First-principles data

Fe5Si3 (P63/mcm), Rh substituting for Si, 16.7% Rh | PBEsol+DMFT | maximum long-time d-shell magnetic moment in the paramagnetic phase 2.228 μB | maximum short-time (τ = 0) d-shell moment 2.555 μB
In0.5625Ga0.4375P/GaAs0.5625P0.4375 on GaAs(110) | HSE06 + spin-orbit coupling | conduction band offset ΔE<sub>c</sub> (positive if lower in In<sub>0.5625</sub>Ga<sub>0.4375</sub>P) 0.0265 eV | valence band offset ΔE<sub>v</sub> (positive if lower in GaAs<sub>0.5625</sub>P<sub>0.4375</sub>) -0.286 eV | computed energy gap of In<sub>0.5625</sub>Ga<sub>0.4375</sub>P 1.85 eV | computed energy gap of GaAs<sub>0.5625</sub>P<sub>0.4375</sub> 1.59 eV
K<sub>2</sub>CePuO<sub>4</sub> (P2/m) | r2SCAN+U | m<sub>e</sub>* 9.70 m_e
La<sub>2</sub>MnN<sub>4</sub> (Pnma) | DFT-r2SCAN | mean Bader basin volume V<sub>Bader</sub> of La 18.7 Å^3 | mean Bader basin volume V<sub>Bader</sub> of Mn 7.5 Å^3 | mean Bader basin volume V<sub>Bader</sub> of N 13.9 Å^3
Y9In3N2 (P-3m1) | DFT-r2SCAN | electron count per formula unit in the interstitial region 0.62
SrCuMgF<sub>6</sub> (P-31c) | DFT-r2SCAN | net magnetization 0.1 μ_B/atom
Sr<sub>3</sub>Zr<sub>2</sub>O<sub>7</sub> (I4/mmm) | r2SCAN+rVV10 | shear modulus 82 GPa | Young's modulus 206 GPa
La<sub>4</sub>AsS<sub>7</sub> (P-4m2) | DFT-r2SCAN | heat of formation -2.0 eV per atom
ordered CsPbBr<sub>0.5</sub>Cl<sub>2.5</sub> (Amm2) | r2SCAN+rVV10 | shortest Pb–Cl distance 2.83 angstrom | shortest Pb–Br distance 2.98 angstrom | shortest Cs–Cl distance 3.46 angstrom
β-AlF<sub>3</sub>, Cl<sub>F</sub>, site 16h at 0.18 0.11 0.53 | r2SCAN with HSE06 band edges | zero-phonon energy for electron capture at a centre of charge +1 7.90 eV | relaxation energy for electron capture in charge state +1 2.94 eV | mean phonon energy of the q → q − 1 electron-capture transition with q = +1 44 meV | Huang–Rhys factor S (lower bound, electron capture, q = +1) 66.7 | classical energy barrier to non-radiative electron capture by the defect in charge state +1 2.09 eV | emission peak energy for radiative electron capture in charge state +1 4.96 eV
YbAuBi (P6<sub>3</sub>mc), electrons in the conduction band | r2SCAN + spin-orbit coupling (remark: The undoped crystal's own electrons and holes change the coefficient by 10 μV/K or more up to 10²¹ per cm³ at 300 K, up to 10²¹ at 600 K and up to 10²¹ at 900 K, and the second set's often at heavier doping and lower temperature too. Those values hang on the overlap, and on giving electrons and holes the same relaxation time. r2SCAN can close a real gap) | Seebeck coefficient S at room temperature and doping concentration 1e+18 cm⁻³ -87 μV K⁻¹ | Seebeck coefficient S at room temperature and doping concentration 1e+19 cm⁻³ -87 μV K⁻¹ | Seebeck coefficient S at room temperature and doping concentration 1e+20 cm⁻³ -86 μV K⁻¹ | Seebeck coefficient S at room temperature and doping concentration 1e+21 cm⁻³ -68 μV K⁻¹
ordered GeSe<sub>0.875</sub>S<sub>0.125</sub> (P-1), N<sub>Se</sub>, site 2i at 0.39 0.41 0.65 | r2SCAN+rVV10 with HSE06 band edges (remark: further charges may be stable) | ε(0/−1) − E<sub>v</sub> 0.15 eV | E<sub>c</sub> − ε(0/−1) 1.26 eV